DFT results

When KYb(NH₂)₄ in No. 15 is calculated with r2SCAN shifted to the HSE06 gap, the onset of direct absorption at 1 per μm is 4.11 eV, the calculated onset above band gap is 0.08 eV, the onset of direct absorption at 10 per μm is 4.87 eV, the direct absorption at 589 nm is 0.00 per μm and the efficiency of an ideal solar cell 0.5 μm thick by direct absorption is 0.0 %.
When C₁₁H₈Cl₂CuN₂O in No. 2 is calculated with r2SCAN+rVV10 shifted to the HSE06 gap, the onset of direct absorption at 1 per μm is 2.95 eV, the calculated onset above band gap is 0.06 eV, the onset of direct absorption at 10 per μm is 4.24 eV, the direct absorption at 589 nm is 0.00 per μm and the efficiency of an ideal solar cell 0.5 μm thick by direct absorption is 4.2 %.
When KBa₂Br₅ in No. 71 is calculated with r2SCAN+rVV10 shifted to the HSE06 gap, the onset of direct absorption at 1 per μm is 5.00 eV, the calculated onset above band gap is 0.32 eV, the onset of direct absorption at 10 per μm is 6.04 eV, the direct absorption at 589 nm is 0.00 per μm and the efficiency of an ideal solar cell 0.5 μm thick by direct absorption is 0.0 %.
When Li2AlF5 in Cmcm is calculated with r2SCAN shifted to the HSE06 gap, the onset of direct absorption at 1 per μm is 10.43 eV, the calculated onset above band gap is 0.39 eV, the onset of direct absorption at 10 per μm is 10.86 eV, the direct absorption at 589 nm is 0.00 per μm and the efficiency of an ideal solar cell 0.5 μm thick by direct absorption is 0.0 %.